r2SCAN+rVV10 run on CuPdVP2 (Pmm2, no. 25) (remark: the magnetic order is undecided) finished: magnetic moment per atom = 0.0 μ_B/atom
r2SCAN+rVV10 run on PSe (P21/c, no. 14) finished: shortest P–P distance = 2.20 Å, minimum phosphorus–selenium bond distance d_min = 2.26 Å
r2SCAN+U run on V5MgO10 (P1, no. 1) finished: opposite-spin valence band edge below the VBM = 2.46 eV, energy of the other spin channel's band edge above the conduction band minimum = 0.80 eV
r2SCAN+rVV10 run on a-SiO2–MgO–TiO2 (54 mol% SiO2, 26 mol% MgO, 20 mol% TiO2) (remark: a learned potential made the glass) finished: harmonic vibrational heat capacity per unit mass at 100 K = 0.266 kJ/(kg K), harmonic vibrational heat capacity per unit mass at 150 K = 0.428 kJ/(kg K), harmonic vibrational heat capacity per unit mass at 200 K = 0.560 kJ/(kg K), harmonic vibrational heat capacity per unit mass at 250 K = 0.666 kJ/(kg K), harmonic vibrational heat capacity per unit mass at 300 K = 0.751 kJ/(kg K), harmonic vibrational heat capacity per unit mass at 400 K = 0.874 kJ/(kg K)
r2SCAN run on InRh6Ti5 (P2/m, no. 10) finished: average QTAIM atomic volume of Ti = 9.6 Å^3, average QTAIM atomic volume of Rh = 19.4 Å^3, average QTAIM atomic volume of In = 15.7 Å^3
r2SCAN run on AlGa3Sc3 (C2/m, no. 12) finished: modulus of rigidity = 54.2 GPa, modulus of elasticity = 135 GPa, negative ratio of transverse to axial strain = 0.24, D_calc = 4.60 g/cm^3, bulk modulus B = 86.5 GPa, A^U = 0.24
r2SCAN+rVV10 with HSE06 band edges run on I-42d SiO2(101)/Pbcn AlTaO4(010) interface finished: valence band offset E_v(SiO2) − E_v(AlTaO4) = -1.19 eV, conduction band offset E_c(SiO2) − E_c(AlTaO4) = 1.65 eV
MACE-MPA-0 (machine-learned potential) run on SnAlTa6 (Pm-3, no. 200) finished: lowest zone-center optical phonon frequency (negative if imaginary) = 63.37 cm⁻¹
r2SCAN shifted to the HSE06 gap run on BaLaPuO6 (P-31c) finished: n_∞ = 2.05, optical permittivity ε_opt = 4.22, refractive index at 589 nm = 2.15, birefringence Δn at long wavelengths = 0.163, optical anisotropy Δn (589 nm) = 0.186, Abbe number V_d = 14
r2SCAN run on LaMg2Ni9 (R-3m) finished: CIELAB lightness L* = 83, redness (a*) = -1, b* value = 3, C*_ab = 4
r2SCAN+rVV10 run on R-3m Y2C(10-14) on a P63/m Nb3Te4(10-10) substrate, coincidence cell 2 finished: shortest interatomic distance across the interface = 2.13 Å
r2SCAN run on WB2 (Pmmn, no. 59) finished: EFG V_zz (W) = -22.3 ×10²¹ V/m², W-site field-gradient asymmetry parameter = 0.48, EFG V_zz (B) = -0.56 ×10²¹ V/m², B-site field-gradient asymmetry parameter = 0.49, unsigned quadrupole coupling constant (QCC) of B = 0.549 MHz, maximum boron nuclear quadrupole resonance (NQR) frequency = 0.285 MHz